We ran r2SCAN+rVV10 with HSE06 band edges on P-3m1 SrMg2Sb2(0001) on R-3 YI3(0001) and found that its valence offset (film less substrate) is 2.54 eV and its conduction offset (film less substrate) is 0.457 eV.
When WAlSi in I4mm is calculated with r²SCAN, the states at Fermi level with spin-orbit coupling is 0.44 per eV per atom and the cohesive energy with spin-orbit coupling is 5.45 eV/atom.
We ran DD-RSH-CAM on zirconium on the zinc site (ZrZn) in wurtsalt ZnZrN2 (remark: further charges may be stable) and found that its transition level above valence band (+2/+1) is 2.80 eV and its transition level below conduction band (+2/+1) is 0.59 eV.
We ran SevenNet-0 (machine-learned potential) on Mg2Au3Ag4 in C2/m (at 20 gigapascals) and found that its volume is 15.7 Å³ per atom.
We ran r²SCAN on RbIrSbO6 in P312 and found that its nearest neighbours (Ir–O) is 1.93 Å, its nearest neighbours (Sb–O) is 2.00 Å and its nearest neighbours (Rb–O) is 2.89 Å.
We ran PET-OMat-S (machine-learned potential) on Mg2CdSc6Ga3 in Cmmm (remark: without LO-TO splitting) and found that its highest zone-center phonon frequency is 265 cm⁻¹.
When Mn4CrF10 in R-3m is calculated with r2SCAN+U, the net magnetic moment is 0.00 μB per atom.
We ran r2SCAN+rVV10 on NpBr3F in Ima2 and found that its nearest neighbours (Np–F) is 2.02 Å and its nearest neighbours (Np–Br) is 2.77 Å.
We ran HSE06 on Nd3AlSe6 in Cmc21 (remark: 4f levels left out) and found that its computed least direct gap is 2.55 eV.
When Hf3Zr in Pmm2 is calculated with r²SCAN, the states at Fermi level with spin-orbit coupling is 0.66 per eV per atom and the cohesive energy with spin-orbit coupling is 5.91 eV/atom.
We ran PBEsol + SOC on Nb3Te in Pm-3n and found that its phonon energy below which half of the resistivity at 77 K lies is 18 meV.
When CaZnO2 in P3121 is calculated with r²SCAN, the electron mass (in the ab plane) is 0.42 m_e and the electron mass (along c) is 0.39 m_e.
When CdInAlTe4 in I-4 is calculated with PBEsol, with the gap widened to HSE06's, the electronic permittivity with the gap widened to HSE06's is 8.1 and the static permittivity with the gap widened to HSE06's is 11.0.
When Ba8La in I4/mmm is calculated with r²SCAN, the mean Bader basin volume (Ba) is 59.3 Å³ and the mean Bader basin volume (La) is 90.0 Å³.
We ran r²SCAN on Y3RhPd2In2Sn in Amm2 and found that its volume is 21.5 Å³ per atom.
We ran r²SCAN on La2Cu2Ag3 in C2/m and found that its unscreened plasma energy of free electrons is 3.75 eV, its least unscreened plasma energy over polarisations is 3.05 eV, its lowest plasmon is 10.39 eV, its plasmonic quality −ε1/ε2 at 633 nm is 0.35, its sunlight absorbed by an opaque piece is 39 % and its daylight through a 10 nm film is 29 %.
We ran r²SCAN on AgSnF6 in P-1 and found that its energy above hull is 0.0 meV/atom, its cohesive energy is 3.60 eV/atom, its density is 4.86 g/cm³ and its formation energy with spin-orbit coupling is -2.168 eV/atom.
When Zr4Pt2O in I4/mmm is calculated with r²SCAN, the absorption of a small sphere in water (400 to 700 nm) is 15 μm²/μm³ and the absorption of a small sphere in water (700 to 1350 nm) is 4.6 μm²/μm³.
We ran MACE-MPA-0 (machine-learned potential) on MgZn2Hg2Te5 in Imm2 and found that its shear modulus (Hill average) is 15.34 GPa, its Young's modulus (Hill average) is 40.52 GPa, its Poisson's ratio (Hill average) is 0.321, its longitudinal speed of sound in a polycrystal is 3.140 km/s, its transverse speed of sound in a polycrystal is 1.613 km/s and its elastic Debye temperature is 166.6 K.
We ran SOGGA on defect chalcopyrite CdAl2Se4 in I-4 and found that its static dielectric constant is 9.3.
When Sc4FeTe in C2/c is calculated with PBEsol, the density of states within about 0.4 eV of the Fermi level is 0.944 states/eV per atom, the shear modulus (Hill average) is 22.67 GPa, the Young's modulus (Hill average) is 60.15 GPa, the Poisson's ratio (Hill average) is 0.327, the longitudinal speed of sound in a polycrystal is 4.311 km/s and the transverse speed of sound in a polycrystal is 2.187 km/s.
When a random mixed crystal of Mg0.5Zn0.5Se in P63mc is calculated with r2SCAN+rVV10, the formation energy is -1.12 eV per atom.
We ran r²SCAN on MgZnMn4S8 in I-4m2 and found that its quadrupole coupling size (Zn) is 3.57 MHz, its highest NQR line (Zn) is 1.07 MHz, its field gradient Vzz (Mn) is 1.16 ×10²¹ V/m², its field gradient's asymmetry (Mn) is 0.13, its quadrupole coupling size (Mn) is 9.26 MHz and its highest NQR line (Mn) is 2.77 MHz.
We ran HISS on V2Tl in I4/mmm and found that its computed band gap is 0.00 eV.
When MgPSe2S in C2/m is calculated with r2SCAN+rVV10, the bulk over shear modulus is 1.67, the longitudinal sound speed is 3.85 km/s, the transverse sound speed is 2.22 km/s, the mean sound speed is 2.47 km/s, the Debye temperature is 258 K and the minimum lattice thermal conductivity is 0.57 W/(m K).
We ran r²SCAN on Ba2Ho(BO3)2Cl in P21/m (at 300 kelvin) and found that its lattice thermal conductivity is 1.4 W/(m K), its isotopically pure lattice thermal conductivity is 1.5 W/(m K), its lattice thermal conductivity in 100 nm grains is 1.2 W/(m K), its lattice thermal diffusivity is 0.77 mm²/s, its isochoric heat capacity is 1.88 MJ/(m³ K) and its heat capacity weighted anharmonic linewidth percent of frequency is 3.7.
When RbCu3S2 in C2/m is calculated with PET-OMat-S (machine-learned potential), the lowest optical phonon at the zone centre (negative if imaginary) is 47.97 cm⁻¹.
We ran HSE06 on AlNbO4 in I41md (+1.5% shear strain between [001] and [100]) and found that its computed smallest direct gap is 3.762 eV, its energy relative to the unstrained cell is 0.893 meV/atom and its shear stress is 1.850 GPa.
When Cu2CdSnSe3S in Cm is calculated with r2SCAN + SOC (remark: The undoped crystal's own electrons and holes change the coefficient by 10 μV/K or more up to 10¹⁹ per cm³ at 300 K, up to 10²⁰ at 600 K and up to 10²⁰ at 900 K, and the second set's often at heavier doping and lower temperature too. Those values, of which some even have their sign reversed, hang on the gap, and on giving electrons and holes the same relaxation time. r2SCAN usually makes a gap too narrow. HSE06 gives these bands a gap of 0.71 eV), the undoped Seebeck coefficient (300 K) is -100 μV/K, the undoped Seebeck coefficient (600 K) is -67 μV/K and the undoped Seebeck coefficient (900 K) is -55 μV/K.
We ran PBEsol on Sc2AlNbO7 in C2/m (C2/m-type order, 100% pairs of dissimilar atoms) and found that its mean electron effective mass is 1.91 electron masses.
When Ta2TiN3 in Cm is calculated with PBEsol, the resistivity at 300 K is 25.9 μΩ cm.
We ran HSE06 on Mg5Ni3O8 in R-3m (spins parallel) and found that its net magnetic moment is 0.38 μB per atom.